According to r2SCAN+rVV10, Al2Ce3I2 in C2/m, monoclinic has a DOS(E_F) of 0.55 per eV per atom.

According to r²SCAN, CoGeLaSi in P21/m, monoclinic has a DOS(E_F) of 0.44 per eV per atom.

At the r²SCAN level, Co4Ga8Sc in I4/mmm, tetragonal shows a DOS(E_F) of 0.59 per eV per atom.

At the r2SCAN+rVV10 level, AsBi5Ca8 in I-4, tetragonal shows a DOS(E_F) of 0.62 per eV per atom.

According to r²SCAN, Ga2MoRh3 in P4/mmm, tetragonal has a DOS(E_F) of 0.48 per eV per atom.

According to r²SCAN, CrNi2Rh3 in Cmmm, orthorhombic has a DOS(E_F) of 0.97 per eV per atom.

According to r²SCAN, AlIrPtTi in I-4m2, tetragonal has a DOS(E_F) of 0.13 per eV per atom.

At the r²SCAN level, Cu2Pd6V in C2/m, monoclinic shows a DOS(E_F) of 0.65 per eV per atom.

At the r²SCAN level, ZrTiGa in P4/nmm shows a DOS(E_F) of 0.66 per eV per atom.

According to r²SCAN, SrAg2Au in R3m has a DOS(E_F) of 0.31 per eV per atom.

According to r²SCAN, Au2CuPd in Fm-3m, cubic has a DOS(E_F) of 0.29 per eV per atom.

According to r²SCAN, GaLa4Ru in C2/c, monoclinic has a DOS(E_F) of 0.65 per eV per atom.